Calculated properties

Q: What does r²SCAN give for Ca4CuAu (C2/c)?
A: The spectral extent of optical hyperbolicity is 0.00 eV and the average interband contribution to Im(ε) in the 800–2500 nm range is 35.

Task: estimate the r²SCAN result for Fe7Zn (I4/mmm).
Answer: spectral extent of optical hyperbolicity 0.00 eV and average interband contribution to Im(ε) in the 800–2500 nm range 42

Q: What does r²SCAN give for SrMgIn (C2/m)?
A: The spectral extent of optical hyperbolicity is 0.00 eV and the average interband contribution to Im(ε) in the 800–2500 nm range is 30.